Computed values

[PBE] AgIrMoTa (Pmm2, No. 25): conventional cell volume = 64.45 Å³, number of atoms in the cell = 4, volume per atom = 16.11 Å³
[r²SCAN] Al2AsP (I-42d, No. 122): conventional cell volume = 346.8 Å³, number of formula units Z = 4
[r2SCAN+U] Al9Fe21O40 (C2, No. 5): conventional cell volume (140 atoms) = 1448 Å³, volume per atom = 10.34 Å³
[r²SCAN] Ge3Zr (Cmcm, No. 63): conventional cell volume (16 atoms) = 293.8 Å³
[SevenNet-l3i5 (machine-learned potential)] AlCMo2 (P-6m2, No. 187): conventional cell volume = 53.62 Å³, number of atoms in the cell = 4
[PBE] InAlSb2 (P-4m2): conventional cell volume = 134.1 Å³, number of atoms in the cell = 4
[r²SCAN] F7HfSc (P42nm, No. 102): conventional cell volume (18 atoms) = 247.3 Å³, volume per atom = 13.74 Å³
[PBEsol] Fe4O12TeW (Cmmm, No. 65): conventional cell volume = 346.8 Å³, number of atoms in the cell = 36, volume per atom = 9.635 Å³